First-principles data

formula  space group  system  theory  remark  result
InSe$_{3}$  P1  -  r2SCAN + SOC  The undoped crystal's own electrons and holes change the coefficient by 10 μV/K or more up to 10¹⁹ per cm³ at 900 K, and the second set's often at heavier doping and lower temperature too. Those values, of which some even have their sign reversed, hang on the gap, and on giving electrons and holes the same relaxation time. r2SCAN usually makes a gap too narrow. HSE06 gives these bands a gap of 1.40 eV  undoped conductivity over relaxation time (best conducting, 600 K) 0.0031 ×10¹⁸ per Ω m s; undoped conductivity over relaxation time (best conducting, 900 K) 0.093 ×10¹⁸ per Ω m s; undoped conductivity over relaxation time (second, 600 K) 0.00071 ×10¹⁸ per Ω m s; undoped conductivity over relaxation time (second, 900 K) 0.023 ×10¹⁸ per Ω m s; undoped conductivity over relaxation time (third, 600 K) 0.00045 ×10¹⁸ per Ω m s; undoped conductivity over relaxation time (third, 900 K) 0.017 ×10¹⁸ per Ω m s
MgS  F$\bar{4}$3m  -  PBEsol, with HSE06's band energies  -  ambipolar mobility 16.2 cm²/(V s)
PtIn  P6/mmm  (10$\bar{1}$3) face  r²SCAN  -  surface energy 1.2 J/m²
Mg2Sc2Pt3  R-3m  -  r²SCAN  -  formation energy -1.1 eV per atom